Calculated properties

MnSrF6 (P-31c, no. 163); r²SCAN+U; ∂E_g/∂p: -5.3 meV/GPa; computed dE_g/d ln V: 0.10 eV; computed volume deformation potential of the minimum direct band gap: 0.06 eV; d ln M/d ln V: 0.02; bulk modulus (K): 17.9 GPa
lithium manganese borate (P-6, no. 174); r²SCAN+U; ∂E_g/∂p: 9.4 meV/GPa; computed dE_g/d ln V: -0.96 eV; computed volume deformation potential of the minimum direct band gap: -0.96 eV; d ln M/d ln V: 0.08; bulk modulus (K): 101 GPa